DFT results

compound, symmetry, theory, result
Ta5Mo4Mn, P4/mmm, DFT-r2SCAN, resistivity–mean free path product along the worst axis 11.9 ×10⁻¹⁶ Ω m²
AuIn2Te4, P3m1, r2SCAN+rVV10, resistivity–mean free path product along the worst axis 466 ×10⁻¹⁶ Ω m²
NpCoGe2, Cmcm, DFT-r2SCAN, resistivity–mean free path product along the worst axis 44.4 ×10⁻¹⁶ Ω m²
Y4Ag3, I4/mmm, DFT-r2SCAN, resistivity–mean free path product along the worst axis 43.1 ×10⁻¹⁶ Ω m²; transport spin polarisation -18 %
Ba3ZnGe3, C2/m, DFT-r2SCAN, resistivity–mean free path product along the worst axis 221 ×10⁻¹⁶ Ω m²
BaPdInSi2, I4mm, DFT-r2SCAN, resistivity–mean free path product along the worst axis 21.6 ×10⁻¹⁶ Ω m²
Co8Si, I4/mmm, DFT-r2SCAN, resistivity–mean free path product along the worst axis 12.4 ×10⁻¹⁶ Ω m²; transport spin polarisation 70 %
CaWB4, Pbam, DFT-r2SCAN, resistivity–mean free path product along the worst axis 159 ×10⁻¹⁶ Ω m²
Sc2MgPd4Al, P4/mmm, DFT-r2SCAN, resistivity–mean free path product along the worst axis 9.68 ×10⁻¹⁶ Ω m²
Ba2Ag3In6, P-62m, DFT-r2SCAN, resistivity–mean free path product along the worst axis 54.1 ×10⁻¹⁶ Ω m²
Ti2Ru5SiB2, P4/mbm, DFT-r2SCAN, resistivity–mean free path product along the worst axis 32.6 ×10⁻¹⁶ Ω m²
Co6NiP4, P-6m2, DFT-r2SCAN, resistivity–mean free path product along the worst axis 34.1 ×10⁻¹⁶ Ω m²